Computed values

GGA-PBEsol predicts that cubic germanium(II) telluride in #225 has a unit cell volume of 205.9 Å³ and a number of atoms in the cell of 8.
GGA-PBEsol predicts that Mn3Ge in #194 has a unit cell volume of 91.99 Å³ and a number of formula units Z of 2.